First-principles data

CsNaMnS3 in Cmcm, orthorhombic by r²SCAN+rVV10 => magnetization M 0.50 μ_B/atom
RhCuBe2 in P4/mmm, tetragonal by r²SCAN => magnetization M 0.00 μ_B/atom